Simulation summary

According to r2SCAN, cubic Ni4N (+2.4% (001) biaxial strain) (remark: doubtful; without LO-TO splitting) has a highest phonon wavenumber at q = 0 (without LO–TO splitting) of 679 1/cm.

According to r2SCAN, orthorhombic Co2BaS3 [#63] (remark: has imaginary modes; without LO-TO splitting) has a highest phonon wavenumber at q = 0 (without LO–TO splitting) of 366 1/cm.

According to r2SCAN, monoclinic IrZnSr3O6 [#15] (remark: has imaginary modes; without LO-TO splitting) has a highest phonon wavenumber at q = 0 (without LO–TO splitting) of 657 1/cm.

According to r2SCAN, WO3 [Pbcm] (remark: has imaginary modes; without LO-TO splitting) has a highest phonon wavenumber at q = 0 (without LO–TO splitting) of 1055 1/cm.